First-principles data

Q: What does DFT-r2SCAN give for monoclinic Ca(OH)2 in #14?
A: The average phonon frequency of the Ca atoms is 217 1/cm, the average phonon frequency of the O atoms is 355 1/cm and the average phonon frequency of the H atoms is 1647 1/cm.

Task: estimate the DFT-r2SCAN result for triclinic AmB2O4Cl in #2.
Answer: local magnetic moment on Am 5.49 μ_B

Q: What does DFT-r2SCAN give for tetragonal YScInAl in #99?
A: The volume-normalised absorption cross-section of a small spherical particle in water over 400–700 nm is 14 μm²/μm³ and the volume-normalised absorption cross-section of a small spherical particle in water over 700–1350 nm is 3.9 μm²/μm³.

Q: What does DFT-r2SCAN give for cubic TiMo3 in #225 (+2% biaxial strain in the (111) plane)?
A: The lattice parameter a is 6.336 Å, the density ρ is 8.777 g/cm^3, the average nearest-neighbor distance is 2.666 Å, the min. Ti–1NN distance is 2.668 Å, the maximum distance from Ti to its first-shell neighbors is 2.768 Å and the relative change in the (111) interplanar spacing is -2.192 %.